Calculated properties

HSE06 gives Ba₁₀CaLa (I4/mmm, no. 139) (remark: doubtful: the cell and its end members may not have kept one structure) a mixing energy relative to Ba₅Ca and Ba₅La in the P4/mmm structure of 2.359 meV per atom.

r²SCAN shifted to the HSE06 gap gives Na₃Pb₂NpS₆ (C2/m, no. 12) a refractive index at 43° from [001] at a wavelength of 589 nm of 2.60, a RI at 589 nm (vibration direction 40° from b) of 2.92 and a refractive index at 589 nm in a direction 45° from the a axis of 2.99.

PET-MAD-S 1.6 (machine-learned potential) gives ordered Sc₀.₆Al₀.₄N (C2/m, no. 12) a VRH shear modulus G of 169.4 GPa, a Hill Young's modulus E_H of 401.3 GPa, a Hill-averaged Poisson ratio of 0.184, a speed of sound (longitudinal, polycrystalline) of 10.15 km s⁻¹, a shear sound speed (polycrystalline) of 6.315 km s⁻¹ and a Debye temperature from elastic wave velocities of 958.0 K.

r²SCAN+rVV10 predicts that Rb₃La₂YSe₆ (C2/m, no. 12) has a lanthanum electric field gradient (V_zz) of 4.73 ×10²¹ V/m², a η_Q(La) of 0.01, an absolute value of the nuclear quadrupole coupling constant of lanthanum of 23.6 MHz, a position of the highest-frequency peak in the lanthanum NQR spectrum of 5.05 MHz, an yttrium electric field gradient (V_zz) of 1.08 ×10²¹ V/m² and a η_Q(Y) of 0.05.

r²SCAN predicts that Nb3Ga2 on H-terminated diamond(110) has an interface energy per unit area of 1.53 J/m^2.

r²SCAN+rVV10 predicts that La₂YP₃ (I4/mmm, no. 139) has a compression modulus of 81 GPa.

HSE06 predicts that Ag4Cl2IBr (I-4) has a theoretical E_gap of 2.6 eV.

r²SCAN+rVV10 with HSE06 band edges gives Se vacancy in In4Se3 (Pnnm) (site 4g at 0.34 0.42 0, in the growth that favours it most) (remark: further charges may be stable) a formation energy for E_F in the middle of the band gap of 0.92 eV.

r²SCAN gives Sc₂Pd₄GaSn (R3̄m, no. 166) a compression modulus of 138 GPa.

HSE06 gives K₃Ce₂TmS₆ (C2/m, no. 12) (remark: 4f levels left out) a theoretical min. direct gap of 3.01 eV.

r²SCAN gives Ca₃PbS₄ (Pmmm, no. 47) a conduction-band effective mass of 0.52 m_e.

r²SCAN predicts that CaNi2Sn (R-3m) has a minimum Ni–Sn interatomic distance of 2.52 angstrom and a minimum Ca–Ni interatomic distance of 2.77 angstrom.